Calculated properties

When SnRuSr2O6 (Fm-3m, no. 225) is calculated with RPBE (remark: other calculations of this phase find no net moment), the net magnetic moment is 2.01 μB/formula unit. We ran DFT (r2SCAN) on Zr3WOs3Si2 (P-62m) and found that its magnetic moment per formula unit is 0.00 μB. When CoLaSi (P4/nmm, no. 129) is calculated with SOGGA, the net moment per formula unit is 0.29 μB. When MnZn2InN (P4/mmm) is calculated with vdW-DF2 (remark: another spin order may be lower), the net magnetic moment is 3.09 μB/formula unit. We ran hybrid DFT (HSE06) on IrCo4Ni3 (P3m1) (remark: doubtful: the cells may be in different spin or electronic states, so their differences needn't come from the stated change; another spin order may be lower) and found that its total magnetic moment is 10.90 μB/formula unit. We ran DFT (r2SCAN) on Cd16TcSi15N32 (P1) (remark: the magnetic order is undecided) and found that its total magnetic moment per formula unit is 1.03 μB. We ran HSE06+D3 on Ge2As2TeSe4 (P-3m1, no. 164) and found that its total spin moment is 0.00 μB per formula unit. When VZr2Si2Ge (Cmmm, no. 65) is calculated with hybrid DFT (HSE06) (remark: another spin order may be lower), the total magnetic moment is 0.97 μB/formula unit. When Cd2BiHoO6 (R3, no. 146) is calculated with DFT (r2SCAN) (remark: 4f moments left out), the total magnetic moment is 0.00 μB/formula unit. When LiTlCuInS4 (I-4) is calculated with DFT (r2SCAN), the M_tot per f.u. is 0.00 μB. When OsSb (P63/mmc, no. 194) is calculated with DFT (r2SCAN), the M_tot per f.u. is 0.00 μB. We ran DFT (r2SCAN) on CsRbGd2O4 (P-6m2) and found that its total spin moment per formula unit is 0.00 μB.